Simulation summary

[PBEsol] TiSi3C4 in P3m1, trigonal: cell volume = 87.63 Å³, number of atoms in the cell = 8, volume per atom = 10.95 Å³
[r²SCANh] Sc2MoO6 in P42/mnm, tetragonal: cell volume V = 208.6 Å³, number of formula units Z = 2
[r²SCAN+D3(BJ)] ZrS2I2 in P-1, triclinic: cell volume (10 atoms) = 309.4 Å³, volume per atom = 30.94 Å³
[r²SCAN+D3(BJ)-ATM] MgY2Sc in P4mm, tetragonal: cell volume V (4 atoms) = 112.1 Å³